| formula | space group | system | method | surface energy σ [J/m2] |
|---|---|---|---|---|
| BaMn₂Te₂S | Pmmn | (101) surface | r2SCAN+rVV10 | 0.49 |
| Ti₃Se₄ | P6₃/m | (213̄0) surface | r2SCAN | 0.64 |